SrSc₂ThO₆ (P4/mmm, No. 123) by r²SCAN -> cell volume (10 atoms) 131.7 Å³
PtSeS (P6₃mc, No. 186) by r2SCAN+D4 -> cell volume 124.1 Å³, number of formula units Z 2
GeSnSTe (R3m, No. 160) by PET-OMAD-S (machine-learned potential) -> cell volume (hexagonal axes) 598.6 Å³, number of formula units Z 6
HfTaFe₃Co (R3m, No. 160) by r²SCAN -> cell volume (hexagonal axes, Z = 3) 248.0 Å³, volume per atom 13.78 Å³
Cu₂SnSeS₂ (Cc, No. 9) by r2SCANh -> cell volume (Z = 4) 503.8 Å³
LuNi4Cd (F-43m) by GGA-PBE -> cell volume 340.6 Å³, number of atoms in the cell 24, volume per atom 14.19 Å³
Ti₂NiPd₅ (I4/mmm, No. 139) by r2SCAN+rVV10 -> cell volume (Z = 2) 225.5 Å³, volume per atom 14.09 Å³
NbNi2Sn (Fm-3m) by LDA -> cell volume (Z = 4) 223.0 Å³
magnesium metastannate (P4/mbm, No. 127) by r²SCAN -> cell volume (Z = 2) 118.0 Å³
WCo₂Al (P4/mmm, No. 123) by r²SCAN -> cell volume 48.01 Å³, number of atoms in the cell 4, volume per atom 12.00 Å³
Ti₂Au₃ (C2/m, No. 12) by HSE (remark: doubtful) -> cell volume 170.1 Å³, number of atoms in the cell 10
Th3AlC3 (P4/mmm) by r²SCAN -> cell volume 133.2 Å³, number of formula units Z 1
ordered Y₂Hf₀.₅Ti₁.₅O₇ (R-3m, No. 166) by SevenNet-0+D3(BJ) (machine-learned potential) -> cell volume (hexagonal axes) 799.7 Å³, number of atoms in the cell 66, volume per atom 12.12 Å³
ZnPb3S3Se (R3m) by r²SCAN -> cell volume (hexagonal axes) 586.2 Å³, number of formula units Z 3, volume per atom 24.42 Å³
KAg₂SbS₄ (I-42m, No. 121) by HSE06+D3 -> cell volume 382.7 Å³, number of atoms in the cell 16
Ag₂Ta₂O₇ (Fd-3m, No. 227) by r²SCAN -> cell volume (Z = 8) 1124 Å³
B1 calcium monoselenide by r²SCAN -> cell volume 209.6 Å³, number of formula units Z 4, volume per atom 26.20 Å³
Rb₂ThF₆ (P-62m, No. 189) by r²SCAN -> cell volume (9 atoms) 156.1 Å³
Rb₂SBr₃I₃ (R3m, No. 160) by GGA-PBEsol -> cell volume (hexagonal axes) 928.3 Å³, number of formula units Z 3
fluorite-type nickel disilicide by CHGNet 0.3.0 (machine-learned potential) -> cell volume (Z = 4) 157.2 Å³
Nb2Co2In (P4/mbm) by MACE-MPA-0 (machine-learned potential) -> cell volume (Z = 2) 154.1 Å³, volume per atom 15.41 Å³
W₃Al (Pm-3n, No. 223) by TM -> cell volume 122.6 Å³, number of formula units Z 2
Ni₂Fe₃ (Immm, No. 71) by MACE-MPA-0 (machine-learned potential) -> cell volume (10 atoms) 115.3 Å³
CaBaTi2O6 (P4mm) by GGA-PBEsol -> cell volume 120.9 Å³, number of atoms in the cell 10